First-principles data

Q: What does r2SCAN give for Zn4Al (space group R-3m)?
A: The resistivity at 300 K of a square wire 8 nm wide in r2SCAN, with any correction for spin-orbit coupling is 10.9 μΩ cm, the Drude lifetime of the electrons at 300 K in r2SCAN, with any correction for spin-orbit coupling is 8.6 fs, the phonon-limited resistivity at 77 K by Ziman's formula in r2SCAN, with any correction for spin-orbit coupling is 0.98 μΩ cm, the plasma energy in r2SCAN, with any correction for spin-orbit coupling is 10.38 eV, the rise of the phonon-limited resistivity with temperature at 300 K is 0.354 % per K and the ratio of the highest to the lowest resistivity by direction in r2SCAN, with any correction for spin-orbit coupling is 1.28.

Task: estimate the r2SCAN result for orthorhombic Y3GeSe2 (space group Immm, #71) (spin-orbit: if heavy).
Answer: resistivity at 300 K of a square wire 8 nm wide in r2SCAN, with any correction for spin-orbit coupling 33.0 μΩ cm

Task: estimate the r2SCAN result for hexagonal BaAg2 (space group P6/mmm, #191) (spin-orbit: if heavy).
Answer: resistivity at 300 K of a square wire 8 nm wide in r2SCAN, with any correction for spin-orbit coupling 28.8 μΩ cm

Q: What does the Boltzmann equation for a metal (on r²SCAN's electron-phonon coupling, with PBEsol's spin-orbit correction) give for Rb2AuCd (space group R3m)?
A: The resistivity at 300 K of a square wire 8 nm wide in r2SCAN, with any correction for spin-orbit coupling is 38.3 μΩ cm, the Drude lifetime of the electrons at 300 K is 16.1 fs, the ratio of the highest to the lowest resistivity by direction in r2SCAN, with any correction for spin-orbit coupling is 1.90 and the phonon-limited resistivity at 300 K along the best direction in r2SCAN, with any correction for spin-orbit coupling is 18.02 μΩ cm.

Task: estimate the r2SCAN result for B2 ScCd (space group Pm-3m).
Answer: resistivity at 300 K of a square wire 8 nm wide in r2SCAN, with any correction for spin-orbit coupling 27.9 μΩ cm, Drude lifetime of the electrons at 300 K in r2SCAN, with any correction for spin-orbit coupling 13.8 fs, phonon-limited resistivity at 77 K by Ziman's formula in r2SCAN, with any correction for spin-orbit coupling 3.28 μΩ cm, plasma energy in r2SCAN, with any correction for spin-orbit coupling 4.40 eV, rise of the phonon-limited resistivity with temperature at 300 K 0.355 % per K and ratio of the highest to the lowest resistivity by direction in r2SCAN, with any correction for spin-orbit coupling 1.00

Q: What does r2SCAN give for orthorhombic Nb3Be2Ge2 (space group Immm, #71) (spin-orbit: if heavy)?
A: The resistivity at 300 K of a square wire 8 nm wide in r2SCAN, with any correction for spin-orbit coupling is 40.7 μΩ cm.

Q: What does r2SCAN give for hexagonal Sc3BeB5 (space group P-62m, #189) (spin-orbit: if heavy)?
A: The resistivity at 300 K of a square wire 8 nm wide in r2SCAN, with any correction for spin-orbit coupling is 26.6 μΩ cm.

Q: What does r2SCAN give for rhombohedral Ca4ScN3 (space group R-3m, #166) (spin-orbit: if heavy)?
A: The resistivity at 300 K of a square wire 8 nm wide in r2SCAN, with any correction for spin-orbit coupling is 21.4 μΩ cm and the product of density and phonon-limited resistivity at 300 K is 19.6 μΩ cm g/cm³.

Q: What does r2SCAN give for tetragonal LaRh2Si2 (space group I4/mmm, #139)?
A: The resistivity at 300 K of a square wire 8 nm wide in r2SCAN, with any correction for spin-orbit coupling is 23.8 μΩ cm, the Drude lifetime of the electrons at 300 K in r2SCAN, with any correction for spin-orbit coupling is 12.1 fs, the phonon-limited resistivity at 77 K by Ziman's formula in r2SCAN, with any correction for spin-orbit coupling is 3.23 μΩ cm, the plasma energy in r2SCAN, with any correction for spin-orbit coupling is 4.10 eV, the rise of the phonon-limited resistivity with temperature at 300 K in r2SCAN, with any correction for spin-orbit coupling is 0.380 % per K and the ratio of the highest to the lowest resistivity by direction in r2SCAN, with any correction for spin-orbit coupling is 2.14.

Task: estimate the r2SCAN result for Sc3S4 (space group C2/m) (spin-orbit: if heavy).
Answer: resistivity at 300 K of a square wire 8 nm wide in r2SCAN, with any correction for spin-orbit coupling 47.8 μΩ cm

Q: What does r2SCAN give for hexagonal NbN (niobium nitride) (space group P-62m, #189) (spin-orbit: if heavy)?
A: The resistivity at 300 K of a square wire 8 nm wide in r2SCAN, with any correction for spin-orbit coupling is 33.6 μΩ cm.